{"compound": "Cr6Al2GaC3", "space_group": "C2/m", "method": "MS-PBEl", "remark": "doubtful", "unit cell volume (24 atoms) [Å³]": 271.4}
{"compound": "N9P", "space_group": "R-3", "method": "HSE06+D3", "unit cell volume (hexagonal axes, 60 atoms) [Å³]": 963.9}
{"compound": "ordered W0.75Mo0.25Se3", "space_group": "P4/mmm", "method": "PET-MAD-S 1.6 (machine-learned potential)", "unit cell volume (16 atoms) [Å³]": 468.0, "volume per atom [Å³]": 29.25}
{"compound": "Hf2Se3Te3Ti", "space_group": "P3m1", "method": "rVV10", "unit cell volume (9 atoms) [Å³]": 247.5, "volume per atom [Å³]": 27.50}
{"compound": "MnFe5Sn2Ge2", "space_group": "Cm", "method": "GGA-PBE", "unit cell volume (20 atoms) [Å³]": 298.4, "volume per atom [Å³]": 14.92}
{"compound": "C15 MgZn2", "method": "GGA-PBEsol", "unit cell volume (24 atoms) [Å³]": 382.9, "volume per atom [Å³]": 15.95}
{"compound": "CoNi", "space_group": "P-3m1", "method": "PET-OMat-S (machine-learned potential)", "unit cell volume [Å³]": 43.12, "number of formula units Z": 2}
{"compound": "AlSb", "space_group": "F-43m", "method": "r²SCAN", "unit cell volume [Å³]": 235.7, "number of formula units Z": 4}
{"compound": "CsInSe2", "space_group": "C2/c", "method": "GGA-PBEsol", "unit cell volume (16 atoms) [Å³]": 585.8, "volume per atom [Å³]": 36.61}
{"compound": "PbS3SeZn2", "space_group": "Cm", "method": "GGA-PBEsol", "unit cell volume (Z = 2) [Å³]": 322.2}
{"compound": "LiNi3", "space_group": "Pm-3m", "method": "DFT-LDA", "remark": "doubtful", "unit cell volume (Z = 1) [Å³]": 39.20, "volume per atom [Å³]": 9.801}
{"compound": "OU", "space_group": "Fm-3m", "method": "rVV10", "unit cell volume [Å³]": 119.7, "number of formula units Z": 4}